First-principles data

At the r²SCANh level, InS4Sc2 in C2/m shows a theoretical Eg of 2.6 eV. According to DFT-PBEsol, Co3Mn2Pt3ReV3 in P-1 (biaxially strained by -1.5% in the (100) plane) (remark: doubtful) has a theoretical Eg of 0.0 eV. According to DFT-HSE06, BrHINa in Pm has a theoretical Eg of 4.4 eV. At the GAM level, YMnPdGe2 in I-4m2 shows a theoretical Eg of 0.0 eV.